With r2SCAN meta-GGA, we obtain for Y8FeSb3Te4 (R-3m) a volume of the unit cell (hexagonal axes) of 1397 Å³, a number of atoms in the cell of 48 and a volume per atom of 29.11 Å³. Calculations on triclinic In8PtBi8Sr7Ba8O48 (P1, triclinic) with B3LYP yield a cell volume of 1212 Å³ and a number of atoms in the cell of 80. With PET-OMat-S (machine-learned potential), we obtain for orthorhombic Bi2ZnSr2 (Ibam, orthorhombic) a unit-cell volume (Z = 4) of 690.3 Å³ and a volume per atom of 34.52 Å³. Calculations on beta-Pt3Nb with PET-OMATPES (a learned potential that was trained on r2SCAN), at its own relaxed structure and not DFT's yield a conventional cell volume of 252.2 Å³ and a number of atoms in the cell of 16. With PET-OMAD-S (machine-learned potential), we obtain for Mg2Pt3Si (R-3m) a conventional cell volume (hexagonal axes) of 285.8 Å³, a number of atoms in the cell of 18 and a volume per atom of 15.88 Å³. With r2SCAN meta-GGA, we obtain for trigonal TaTiN2 (P-3m1, trigonal) a conventional cell volume (4 atoms) of 41.38 Å³ and a volume per atom of 10.34 Å³. With revPBE, we obtain for rutile HfO2 a volume of the conventional unit cell (Z = 2) of 77.91 Å³. Calculations on orthorhombic Na2RbF3 (Immm, orthorhombic) with DFT-LDA yield a volume of the conventional unit cell of 177.6 Å³ and a number of formula units Z of 2. Calculations on tetragonal Cr2CdTbO8 (I-4m2, tetragonal) with r2SCAN+U yield a conventional cell volume of 317.0 Å³ and a number of formula units Z of 2. Calculations on PuGe3 (Pm-3m) with r2SCAN meta-GGA yield a cell volume V (Z = 1) of 77.16 Å³. With DFT (PBEsol), we obtain for tetragonal Al5Pt4Ni (P4/mmm, tetragonal) a volume of the unit cell (10 atoms) of 138.2 Å³. Calculations on tetragonal Zr2Ge (P4/nmm, tetragonal) with TM yield a volume of the conventional unit cell of 118.6 Å³, a number of atoms in the cell of 6 and a volume per atom of 19.77 Å³. Calculations on tetragonal AuRhTa (I4mm, tetragonal) with DFT-LDA yield a unit cell volume of 93.98 Å³ and a number of formula units Z of 2. Calculations on monoclinic Ni3HfP2 (C2/m, monoclinic) with r2SCAN meta-GGA yield a unit cell volume (36 atoms) of 445.7 Å³. With r2SCAN meta-GGA, we obtain for UIn3 (I4/mmm) a conventional cell volume (8 atoms) of 206.2 Å³. With r2SCAN meta-GGA, we obtain for orthorhombic Ga3MnHf4 (Pmm2, orthorhombic) a unit-cell volume of 147.1 Å³ and a number of formula units Z of 1. With DFT (PBEsol), we obtain for trigonal ZnCdSe2 (P3m1, trigonal) a volume of the unit cell (4 atoms) of 100.9 Å³. With PBE+D3(BJ), we obtain for Mo2SSe2Te (P3m1) a volume of the unit cell of 120.4 Å³, a number of atoms in the cell of 6 and a volume per atom of 20.07 Å³. With PET-OMat-S (machine-learned potential), we obtain for Nb4Co4SiGe3 (P-43m) a volume of the conventional unit cell of 185.3 Å³, a number of formula units Z of 1 and a volume per atom of 15.44 Å³. With DFT-LDA, we obtain for ZrAsSe (C2/m) a volume of the conventional unit cell of 234.2 Å³ and a number of formula units Z of 4. Calculations on monoclinic Ta22Cu3S36 (Cm, monoclinic) with r2SCAN meta-GGA yield a unit-cell volume (Z = 2) of 2224 Å³. Calculations on hexagonal MoNbSe4 (P-6m2, hexagonal) with GFN1-xTB (tight binding) yield a volume of the unit cell (Z = 1) of 112.7 Å³. Calculations on Sr2MgB2S6 (C2/m) with SevenNet-l3i5 (machine-learned potential) yield a cell volume V of 471.3 Å³, a number of formula units Z of 2 and a volume per atom of 21.42 Å³. Calculations on monoclinic TiCo3S5 (C2/m, monoclinic) with r2SCAN+rVV10 yield a unit cell volume of 2202 Å³ and a number of formula units Z of 16.